{"formula": "Bi2 Ga3 P1", "sg": "P4/mmm, no. 123", "xc": "HSE06", "unit-cell volume (Z = 1) [Å³]": 134.1}